Calculated properties

With rev-vdW-DF2, we obtain for GeTe2 [No. 186] a density of states within about 0.2 eV of the Fermi level of 0.625 states/eV per atom.
Calculations on Si7C [No. 38] (ε_biax = -2% in the (010) plane) with DFT (r2SCAN) yield a density of states within about 0.2 eV of the Fermi level of 0.079 states/eV per atom, an energy relative to the unstrained cell of 9.891 meV/atom and a mean in-plane stress, positive in tension of -4.450 GPa.
Calculations on AlAg5NiRu [No. 25] with DFT-PBEsol yield a density of states within about 0.2 eV of the Fermi level of 0.743 states/eV per atom, a spin polarisation near the Fermi level of -19.32 % and a largest spin moment on one atom of 0.486 μB.
Calculations on W6TaHf2 [No. 12] with WC yield a density of states within about 0.2 eV of the Fermi level of 0.743 states/eV per atom.
Calculations on AlZnHf2 [No. 47] with r²SCAN+D3(BJ)-ATM+SOC yield a density of states within about 0.2 eV of the Fermi level of 0.660 states/eV per atom and a mean Fermi velocity of 3.522 10⁵ m/s.
Calculations on Al2GaZr [No. 139] (under 10 GPa) with SCAN yield a density of states within about 0.2 eV of the Fermi level of 0.284 states/eV per atom and a mean Fermi velocity of 7.151 10⁵ m/s.
Calculations on Al2Ca6O [No. 12] with r²SCAN-L yield a density of states within about 0.2 eV of the Fermi level of 0.831 states/eV per atom.
With DFT (r2SCAN), we obtain for InSc2Mg [No. 47] a density of states within about 0.2 eV of the Fermi level of 0.813 states/eV per atom, a Drude plasma energy (mean over directions) of 3.464 eV and a resistivity times mean free path, ρλ (mean over directions) of 17.09 10⁻¹⁶ Ω m².
With DFT (LDA), we obtain for Ni2ScP2 [No. 164] a density of states within about 0.2 eV of the Fermi level of 0.799 states/eV per atom.
With DFT (r2SCAN), we obtain for SnCoIn2 [No. 194] a density of states within about 0.2 eV of the Fermi level of 0.446 states/eV per atom, a spin polarisation near the Fermi level of 4.43 % and a largest spin moment on one atom of 1.327 μB.
With HSEsol, we obtain for Ti3TaSi2Ge2 [No. 47] a density of states within about 0.2 eV of the Fermi level of 0.451 states/eV per atom.
Calculations on AlCuRu [No. 74] (ε_[001] = -0.5%, uniaxial) with DFT (r2SCAN) yield a density of states within about 0.2 eV of the Fermi level of 0.529 states/eV per atom, a spin polarisation near the Fermi level of -27.95 %, a largest spin moment on one atom of 0.993 μB, an energy relative to the unstrained cell of 0.262 meV/atom and a uniaxial stress, positive in tension of -1.280 GPa.
With SCAN, we obtain for RuPtAgAl [F-43m] a density of states within about 0.2 eV of the Fermi level of 0.890 states/eV per atom and a mean Fermi velocity of 3.737 10⁵ m/s.
With hybrid DFT (HSE06), we obtain for InAl2N2As [P3m1] (on the lattice of InAl2N2P) a density of states within about 0.2 eV of the Fermi level of 0.063 states/eV per atom.
Calculations on FeLaSi3 [No. 107] (ε_[110] = -3%, uniaxial) with MS-PBEl yield a density of states within about 0.2 eV of the Fermi level of 0.438 states/eV per atom, an energy relative to the unstrained cell of 9.261 meV/atom and a uniaxial stress, positive in tension of -6.015 GPa.
With HISS, we obtain for AlTa5 [No. 65] a density of states within about 0.2 eV of the Fermi level of 0.789 states/eV per atom.
Calculations on Sc2SbSe [No. 123] (lattice fixed to that of In2SbSe) with SCAN yield a density of states within about 0.2 eV of the Fermi level of 0.562 states/eV per atom and a mean Fermi velocity of 4.648 10⁵ m/s.
With WC, we obtain for Mg2Zr2CoPdIn2 [P-4m2] a density of states within about 0.2 eV of the Fermi level of 0.411 states/eV per atom.
With mTASK, we obtain for TiZr2VN4 [No. 65] (lattice fixed to that of HfZr2TiN4) (remark: doubtful) a density of states within about 0.2 eV of the Fermi level of 0.224 states/eV per atom, a spin polarisation near the Fermi level of -71.55 % and a largest spin moment on one atom of 2.473 μB.
With DFT (LDA), we obtain for V2W [No. 227] (lattice fixed to that of TaV2) a density of states within about 0.2 eV of the Fermi level of 0.555 states/eV per atom.
Calculations on RuNiSrGe2 [No. 119] with hybrid DFT (HSE06) yield a density of states within about 0.2 eV of the Fermi level of 0.216 states/eV per atom.
Calculations on Ti3Ge [No. 223] with hybrid DFT (HSE06) yield a density of states within about 0.2 eV of the Fermi level of 0.868 states/eV per atom.
Calculations on Co4PdPt3 [P-6m2] with rSCAN yield a density of states within about 0.2 eV of the Fermi level of 0.862 states/eV per atom, a spin polarisation near the Fermi level of -64.55 % and a largest spin moment on one atom of 2.084 μB.
With hybrid DFT (HSE06), we obtain for Ta2W3Ru4 [P-3m1] (on the lattice of Ta2W3Mo4) (remark: doubtful) a density of states within about 0.2 eV of the Fermi level of 0.693 states/eV per atom.